First-principles data

Calculations on Zr4MoGa3 (I4/mcm) (at 16 GPa) with r²SCAN+SOC yield a computed bandgap energy of 0.00 eV.